Calculated properties

[r²SCAN] Pu2RhCu3 [R-3m]: total magnetic moment = 0.00 μB/formula unit
[GGA-PBE] Li2AuGe [F-43m]: net magnetisation per formula unit = 0.00 Bohr magnetons